{"compound": "Sr2AlS8O28", "space_group": "P21/c, no. 14", "method": "r²SCAN", "net moment [μB per atom]": 0.03}